Within DFT-LDA, MoRh [No. 187] is found to have a N(E) within ~0.2 eV of EF of 0.905 states/eV per atom and a Fermi velocity averaged over the Fermi surface of 5.033 10⁵ m/s.